Formula  Symmetry  Case  Method  Remark  E<sub>form</sub> (E<sub>F</sub> at midgap) [eV]
chalcopyrite cadmium germanium arsenide  -  Sb<sub>Ge</sub>, growth conditions most conducive to defect formation  r2SCAN+rVV10 with HSE06 band edges  -  0.58
MgGa<sub>2</sub>SiN<sub>4</sub>  I-42m, #121  O<sub>N</sub>, growth conditions most conducive to defect formation  r2SCAN with HSE06 band edges  further charges may be stable  0.44